DFT results

Formula & Space group & Case & Theory & Remark & Result & measured \\
\hline
monoclinic Sc$_{6}$AsN$_{2}$S$_{3}$ & C2/m & - & r²SCAN & - & elastic modulus c$_{46}$ -6.9 GPa & - \\
trigonal Hf$_{3}$Se$_{4}$Te$_{2}$ & P$\bar{3}$m1 & - & rVV10 & - & bulk modulus 32 GPa & - \\
tetragonal Zr$_{2}$Pd$_{2}$AlSb (110) & I$\bar{4}$2d & film 4.4 angstroms in thickness & WC & doubtful: it includes the strain energy of another functional's geometry & surface formation energy 1.78 J m⁻² & - \\
hexagonal magnesium carbodiimide (11$\bar{2}$0) & P6$_{3}$/mmc & film 4.9 angstroms in thickness & r²SCAN & - & calculated E$_{g}$ 3.26 eV & - \\
K2Mn(SO4)2·2H2O & P-1 & - & BEEF-vdW & - & ΔH$_{f}$ -1.48 eV atom⁻¹ & K2Mn(SO4)2(H2O)2 (phase not stated): formation enthalpy -743.7 kcal/mol (298 K) \\
orthorhombic Cs$_{3}$RbBr$_{3}$I & Amm2 & - & AM05 & - & ΔH$_{mix}$ relative to Rb$_{4}$Br$_{3}$I (Cmmm) and Cs$_{4}$Br$_{3}$I (Cmmm) 1.623 meV per atom & - \\
cubic NaSrTiNbO$_{6}$ & F$\bar{4}$3m & - & HSE06+BSE & - & ground-state direct-exciton binding energy 0.446 eV; index of refraction at 589 nm (excitons included) 2.533 & - \\
MgZnSe2 & R-3m & - & mBJ & - & electron effective mass 0.28 mₑ & - \\
tetragonal plumbic oxide & I4$_{1}$/amd & - & r²SCAN & - & unit-cell parameter a 4.228 Å; lattice parameter c 10.75 Å; mass per unit volume 8.271 g/cc; nearest-neighbor distance averaged over all atoms 2.171 Å; min. Pb–1NN distance 2.171 Å; longest Pb bond length in the first coordination shell 2.176 Å & PbO2 (P42/mnm): density 9.3 g/cm³ \\
monoclinic MnGa$_{2}$Br$_{8}$ & C2/m & - & r²SCAN+U+rVV10 & - & Ga quadrupolar coupling magnitude 16.3 MHz; highest Ga NQR frequency 8.65 MHz & - \\
KAgCo2Cl6 & C2/c & - & r²SCAN+U+rVV10 & - & AFM ordering temperature (T$_{N}$) 15 K; MFA critical temperature T$_{c}$ 48 K; paramagnetic Curie temperature θ$_{p}$ -52 K; energy span of the magnon dispersion 8.5 meV; fastest spin-wave speed 4.4 km/s; lowest magnon propagation speed 0.87 km/s & - \\
monoclinic La$_{4}$S$_{2}$TeSeH$_{4}$ & C2/m & - & WC & - & calculated E$_{g}$ 1.81 eV & - \\
hexagonal ScBeSi & P$\bar{6}$m2 & - & GGA-PBEsol & - & resistivity of a square wire of width 8 nm at 300 K 23.2 μΩ·cm & - \\
orthorhombic La$_{2}$Co$_{5}$B$_{4}$ & Fmmm & - & r²SCAN & - & logarithmic volume derivative of the magnetic moment 4.50 & - \\
rhombohedral MgInGaO$_{4}$ & R3m & - & r²SCAN & without LO-TO splitting & highest Γ-point phonon frequency 669 cm-1 & - \\
rhombohedral Ba$_{4}$NiO$_{6}$ & R$\bar{3}$c & - & r²SCAN+U shifted to the HSE06 gap & - & n(E ⊥ c) at 589 nm 2.40; RI at 589 nm (along c) 2.42 & - \\
rhombohedral KMg$_{3}$(CO$_{3}$)$_{4}$ & R32 & - & r²SCAN & - & ρλ product along the least favorable axis 920 ×10⁻¹⁶ Ω m²; spin polarization of the current -100 % & - \\
LiAlS2 & R-3m & - & r²SCAN & - & lattice thermal conductivity (κ$_{xx}$ + κ$_{yy}$ + κ$_{zz}$)/3 at 300 K 6.322 W/m·K; lattice contribution to the thermal conductivity normal to the c axis at 300 K 8.323 W/m·K; c-axis phonon thermal conductivity κ$_{ph}$ at T = 300 K 2.320 W/m·K; directionally averaged lattice thermal conductivity at 300 K without isotope scattering 6.377 W/m·K & - \\
monoclinic Tb$_{5}$ThAs$_{6}$ & C2/m & - & r²SCAN+rVV10 & - & ΔH$_{f}$ -1.82 eV atom⁻¹ & - \\
Cs2KCd2Cl7 & I4/mmm & - & r²SCAN+rVV10 & - & K quadrupolar coupling magnitude 0.277 MHz; highest K NQR frequency 0.139 MHz; V$_{zz}$(Cd) -2.66 ×10²¹ V/m²; electric field gradient asymmetry η at the cadmium nucleus 0.00 & - \\
Ni2SnS3 & P-3m1 & - & r²SCAN & - & plasma energy 1.90 eV; v$_{F}$,rms 2.95 ×10⁵ m/s; λ × ρ$_{0}$ 42.5 ×10⁻¹⁶ Ω m²; ω$_{p}$,min 1.78 eV; maximum Drude plasma frequency 2.14 eV; ρ × λ (best axis) 32.4 ×10⁻¹⁶ Ω m² & - \\
Mg$_{3}$Al$_{2}$Si$_{3}$O$_{12}$ garnet & - & substitutional B impurity at the Si site (B$_{Si}$), at the chemical potential limit most favorable to the defect & r²SCAN with HSE06 band edges & further charges may be stable & formation energy with the Fermi level at midgap 0.70 eV & - \\
hexagonal Ni$_{3}$In$_{2}$Au & P6/mmm & - & r²SCAN & - & average DOS within approximately ±0.2 eV of the Fermi level 0.777 states/eV per atom; orientationally averaged unscreened plasma frequency 5.117 eV; unscreened plasma energy in the basal plane 4.324 eV; free-carrier plasma energy in the c direction 6.414 eV; ρ$_{0λ}$ averaged over transport directions 10.06 10⁻¹⁶ Ω m²; basal-plane ρλ 12.32 10⁻¹⁶ Ω m² & - \\
orthorhombic Cs$_{2}$MnV$_{2}$O$_{6}$Br$_{2}$ & Cmm2 & - & r²SCAN+U & - & bulk modulus 27 GPa & - \\